We ran r2SCAN on interstitial H in W2N (space group P63/mmc) and found that its binding energy of one added H atom is -0.22 eV, its volume that one added H atom takes up is 1.2 Å³ and its change of the cell's net moment with one H atom added is 0.00 μB.
When a H_i center in Re23OsAl24Si24 (space group No. 38) is calculated with r2SCAN, the binding energy of one added H atom is -1.57 eV and the volume that one added H atom takes up is 3.2 Å³.